First-principles data

Calculations on Ca2MgAl2Si3O12 (P-1) with DFT (r2SCAN) yield a cell volume per atom of 11 Å³ per atom.
With hybrid DFT (HSE06), we obtain for LaScAg2Cd2P4 (P3m1) (SL with (m, n) = (1, 1)) a cell volume per atom of 21 Å³ per atom.
Calculations on Mg2GaAl (P4/mmm) with DFT (r2SCAN) yield a cell volume per atom of 19 Å³ per atom.
Calculations on Hf3In2 (R-3m) with AM05 yield a cell volume per atom of 21 Å³ per atom.
Calculations on In5P4Sb (Imm2) (-2.4% biaxial strain parallel to (100)) with DFT-PBEsol yield a cell volume per atom of 26 Å³ per atom.
Calculations on Fr2KCrCl6 (Fm-3m) with r2SCAN+U+rVV10 yield a cell volume per atom of 30 Å³ per atom.
Calculations on Y2VPt3 (R-3m) with HSE12s yield a cell volume per atom of 19 Å³ per atom.
Calculations on Hf7Al3B20 (P6/mmm) with DFT (r2SCAN) yield a cell volume per atom of 10 Å³ per atom.
Calculations on InAl3N4 (P3m1) (+2.4% biaxial strain in the (0001) plane) with DFT-PBEsol yield a cell volume per atom of 12 Å³ per atom.
Calculations on Co2Ni4B (Pbcm) with DFT (r2SCAN) yield a cell volume per atom of 10 Å³ per atom.
With mBEEF, we obtain for Ga2Al4P3As3 (P3m1) a cell volume per atom of 22 Å³ per atom.
Calculations on BaGeV2O8 (P-3) with DFT (r2SCAN) yield a cell volume per atom of 14 Å³ per atom.
With DFT-PBEsol, we obtain for La3BC2N (Cmcm) a cell volume per atom of 17 Å³ per atom.
Calculations on SrH2CdO2Cl2 (P3m1) with DFT (r2SCAN) yield a cell volume per atom of 17 Å³ per atom.
With DFT (r2SCAN), we obtain for Ba3YWAs5 (P-1) a cell volume per atom of 31 Å³ per atom.
Calculations on CaPdAl6 (P4/mmm) (-0.8% biaxial strain parallel to (001)) with vdW-DF-cx yield a cell volume per atom of 19 Å³ per atom.